First-principles data

We ran TM on NbNi (Pmma) and found that its volume of the conventional unit cell is 55.72 Å³ and its number of atoms in the cell is 4.

When Sr2BiSbO6 (R-3) is calculated with HSE06, the volume of the conventional unit cell (hexagonal axes, Z = 3) is 443.6 Å³.

We ran r2SCAN+rVV10 on Ba2SrCrN3 (P21/m) and found that its volume of the conventional unit cell is 304.6 Å³ and its number of formula units Z is 2.

When AuSn2Sb2 (Aea2) is calculated with SevenNet-0 (machine-learned potential), the volume of the conventional unit cell is 537.1 Å³, the number of formula units Z is 4 and the volume per atom is 26.85 Å³.

We ran optB88-vdW on Ta2Se (P4/nmm) and found that its volume of the conventional unit cell is 116.5 Å³ and its number of atoms in the cell is 6.

We ran vdW-DF-C09 on BaCuZn2 (R3m) and found that its volume of the conventional unit cell (hexagonal axes) is 268.2 Å³ and its number of atoms in the cell is 12.

When L11 NiCu is calculated with PET-MAD-S 1.6 (machine-learned potential), the volume of the conventional unit cell (hexagonal axes) is 64.82 Å³ and the number of formula units Z is 3.

When Rb2NaCmBr6 (Fm-3m) is calculated with r2SCAN+rVV10, the volume of the conventional unit cell (40 atoms) is 1425 Å³ and the volume per atom is 35.62 Å³.

We ran r2SCAN on Ba2HfSiO6 (Fm-3m) and found that its volume of the conventional unit cell (40 atoms) is 497.2 Å³.

When Hf3Nb3Ir2 (Pmm2) is calculated with HSE06, the volume of the conventional unit cell (Z = 1) is 144.2 Å³.

We ran HISS+SOC on Hg3SSeTe (Cm) and found that its volume of the conventional unit cell (Z = 2) is 349.1 Å³.

We ran rVV10 on Ag2CuAlSn (Fmm2) and found that its volume of the conventional unit cell (60 atoms) is 1149 Å³.

We ran PBEsol on ScNb2O6 (P21/c) and found that its volume of the conventional unit cell (Z = 2) is 210.9 Å³.

We ran optB86b-vdW on beta-AgBiSe2 and found that its volume of the conventional unit cell (hexagonal axes, Z = 3) is 295.2 Å³.

We ran WC on CdZnSnSe4 (I-4) and found that its volume of the conventional unit cell (Z = 2) is 371.3 Å³.

When LaCuNb2O7Br (P4/mmm) is calculated with r2SCAN+U, the volume of the conventional unit cell (12 atoms) is 177.8 Å³.